- ZrGa on top of AlGaN₂(0001̄): r²SCAN interface energy 0.78 J/m²
- triclinic C₁₆H₁₉N₂Sb (P1̄, triclinic): r2SCAN+rVV10 mean electron effective mass 6.90 m_e
- AgCuPO4 (I-4): r²SCAN rms displacement at 298 K (Ag, c) 0.140 Å, rms displacement at 298 K (Ag, perpendicular to c) 0.098 Å, rms displacement at 298 K (Cu, c) 0.131 Å, rms displacement at 298 K (Cu, perpendicular to c) 0.080 Å, rms displacement at 298 K (P, c) 0.101 Å, rms displacement at 298 K (P, perpendicular to c) 0.072 Å
- Mg3Pd4Si (I4/mmm): r²SCAN reflectance (450 nm) 33 %, reflectance (550 nm) 51 %, reflectance (633 nm) 69 %, reflectance (650 nm) 72 %
- monoclinic CdFe₁₅TiGe₇O₃₂ (Cm, monoclinic): r2SCAN+U volume 10.9 Å³/atom
- zircon-type ZrSiO₄, O 1s level: HSE binding energy from the valence band top 527.03 eV
- CuAu-ordered In₀.₅Al₀.₅As: derived from a search for surface states (r2SCAN) (remark: may differ on a face or cut of like energy) share of the crystal's semilocal gap that the face keeps 90 %
- monoclinic YFeF₆ (C2/m, monoclinic): r2SCAN+U+rVV10 energy above hull 133 meV/atom, density 4.12 g/cm³
- rhombohedral KErIn₂I₆ (R3, rhombohedral): r2SCAN+rVV10 formation energy -1.14 eV/atom
- orthorhombic Co₅Ni₆Pd (Cmmm, orthorhombic): r²SCAN electrons per atom (filled shells, Co 3d) 7.7, band centre from the Fermi level (filled shells, Co 3d) -3.01 eV, electrons per atom (filled shells, Ni 3d) 8.8, band centre from the Fermi level (filled shells, Ni 3d) -2.35 eV, electrons per atom (filled shells, Pd 4d) 9.3, band centre from the Fermi level (filled shells, Pd 4d) -3.85 eV
- orthorhombic AgZn₂Al₃ (Cmc2₁, orthorhombic): r²SCAN nearest neighbours (Zn–Al) 2.54 Å, nearest neighbours (Ag–Zn) 2.64 Å
- tetragonal MgTe (P4₂/mnm, tetragonal), P = 1 GPa: LDA static dielectric constant 7.5; vs measured: MgTe (β, wurtzite, P63mc) at ambient pressure: static permittivity = 6.1